Compound & Space group & Case & Theory & Result & expt. \\
\hline
LuNi2B2C & I4/mmm & (112) surface, no spin & DFT (r2SCAN) & surface energy γ 1.79 J m⁻² & - \\
Zr$_{2}$Pb$_{2}$C & P-3m1 & - & r²SCAN+rVV10 & hyperbolic window width ΔE 0.00 eV; metric chroma (C*) 3; perceptual lightness L* 79; CIELAB red–green component -3; b* component in CIE L*a*b* color space 1; lowest of the three principal plasma energies 2.15 eV & - \\
Cs$_{2}$CuF$_{4}$ & Cmce & - & DFT (r2SCAN) & formation energy -2.55 eV atom⁻¹ & - \\
LaZnSn & P-6m2 & - & DFT (r2SCAN) & mass density 6.76 g cm⁻³; DOS at E$_{F}$ 0.47 per eV per atom & - \\
Ge2SiC & P-4m2 & -3% biaxial strain in the (001) plane & PET-OMat-S (machine-learned potential) & V/N 16.2 A^3/atom & - \\
SrAlSi$_{2}$ & P-3m1 & - & DFT (r2SCAN) & magnetic moment per atom 0.00 Bohr magnetons per atom & - \\
TaPbS$_{2}$(11-20) surface & P6$_{3}$/mmc & 6.8 Å film & DFT (PBEsol) & WF 4.06 eV & - \\
CoCuAl$_{3}$ & P3m1 & - & PET-OMat-S (machine-learned potential) & C44 76.76 GPa; Poisson's ratio (Voigt–Reuss–Hill average) 0.236; v$_{L}$ (polycrystal) 6.828 km s⁻¹; polycrystalline transverse sound velocity 4.013 km s⁻¹; elastic Debye temperature θ$_{D}$ 546.7 K & - \\
TiHfCO & P4/mmm & on the lattice of TiHfCN & DFT (PBE) & computed energy gap 0.00 eV & - \\
CsFeSiO$_{4}$ & F-43m & - & DFT (PBE) & maximum magnetic moment on an individual atom 3.59 μB; net magnetization 0.00 T; E(lowest non-FM order) − E(FM) -43 meV per magnetic atom & - \\
SrMg$_{2}$Sb$_{2}$ & P-3m1 & - & DFT (r2SCAN) & high-frequency dielectric constant ε$_{∞}$ (r2SCAN) 8.46 & - \\
Sr$_{2}$Fe$_{2}$O$_{5}$ & Ima2 & - & r²SCAN+U & maximum magnetic moment on an individual atom 3.89 μB; net magnetization 0.00 T; E(lowest non-FM order) − E(FM) -238.4 meV per magnetic atom & Sr2Fe2O5 (Pnma): ordered moment 4.5 μB (for Fe, 77 K) \\
CdSMoO$_{6}$ & - & nanosheet & r²SCAN+rVV10 & E$_{vac}$ − E$_{VBM}$ 9.13 eV & - \\
AlNbO$_{4}$ & P2/c & - & DFT (r2SCAN) & V/N 10.0 A^3/atom & - \\
CsLiBr2 & P4/nmm & - & DFT (r2SCAN) & V/N 33.4 A^3/atom & - \\
K2LiFe3Se4 & P2 & - & DFT (r2SCAN) & maximum magnetic moment on an individual atom 3.23 μB; net magnetization 0.00 T; E(lowest non-FM order) − E(FM) -30 meV per magnetic atom & - \\
AlHfC2 & P-6m2 & - & DFT (PBEsol) & c-axis Drude plasma frequency 7.594 eV; bulk resistivity × MFP, directional mean 9.117 10⁻¹⁶ Ω m²; ρ$_{0λ}$ within the basal plane 20.44 10⁻¹⁶ Ω m²; ρ$_{0}$ × λ (∥ c) 4.325 10⁻¹⁶ Ω m²; Poisson's ratio (Voigt–Reuss–Hill average) 0.334; v$_{L}$ (polycrystal) 5.882 km s⁻¹ & - \\
BaMgCoIn$_{4}$ & P4/mmm & - & DFT (r2SCAN) & formation energy -0.11 eV atom⁻¹ & - \\
Na6MgCH4I8 & F-43m & - & DFT (r2SCAN) & mass density 3.50 g cm⁻³; energy relative to the most stable decomposition products 30 meV per atom; cohesive energy per atom 2.87 eV atom⁻¹ & - \\
HgCdSe2 & R3m & - & PET-OMAD-S (machine-learned potential) & G$_{H}$ 14.58 GPa; Hill-averaged Young's modulus 39.93 GPa; C11 75.75 GPa; C12 41.01 GPa; C13 36.07 GPa; C33 79.36 GPa & - \\
BaPbHf2O6 & R3 & - & DFT (r2SCAN) & magnetic moment per atom 0.00 Bohr magnetons per atom & - \\
NaTlBi$_{2}$ & Fm-3m & - & r²SCAN+rVV10 & mass density 9.13 g cm⁻³; energy relative to the most stable decomposition products 205 meV per atom; cohesive energy per atom 2.14 eV atom⁻¹; DOS at E$_{F}$ 0.86 per eV per atom & - \\
Si$_{3}$N$_{4}$ & P2/m & - & hybrid DFT (HSE06) & computed energy gap 5.03 eV & Si3N4 (amorphous): band gap 5.0 eV (approximate value) \\
LuTeI & Pmmn & - & an optimally tuned hybrid (PBE-based) & optimally tuned short-range exact-exchange fraction 34.4 %; spread Ω of the Wannier function used in the optimal tuning 3.18 Å² & - \\